Compound, Space group, Theory, Result
Cs4Pb3GeBr12, "Im-3m, no. 229", MACE-MPA-0 (machine-learned potential), volume of the unit cell 1662 Å³; number of formula units Z 2
CdSiCl6, R-3, mBEEF, unit cell volume (hexagonal axes) 557.5 Å³; number of atoms in the cell 24
Mg6Zn2N, Fm-3m, r2SCAN meta-GGA, cell volume (36 atoms) 625.3 Å³
Cs3Sn2(SO4)2Cl3, C2/m, r2SCAN meta-GGA, volume of the conventional unit cell (36 atoms) 856.1 Å³
Mg2PbZnSe4, "I-42m, no. 121", DFT-LDA, unit cell volume 430.2 Å³; number of atoms in the cell 16
HfSn2GeO8, Cmm2, optPBE-vdW, conventional cell volume (Z = 2) 286.9 Å³
CsI2Br, "Pnma, no. 62", HSE06 hybrid DFT, unit-cell volume 761.1 Å³; number of formula units Z 4; volume per atom 47.57 Å³
Sr3UO6, "P21/c, no. 14", r2SCAN+rVV10, volume of the unit cell 319.4 Å³; number of atoms in the cell 20
ScMo2N, P4/nmm, r2SCAN meta-GGA, conventional cell volume 110.3 Å³; number of atoms in the cell 8
Zr5Al3, I4/mcm, MACE-MPA-0 (machine-learned potential), volume of the unit cell 659.0 Å³; number of atoms in the cell 32
AlGa3P4, "P-43m, no. 215", DFT (PBEsol), volume of the unit cell 161.5 Å³; number of formula units Z 1
Ga5P2As2Sb, R3m, DFT (PBEsol), unit cell volume (hexagonal axes) 681.7 Å³; number of formula units Z 3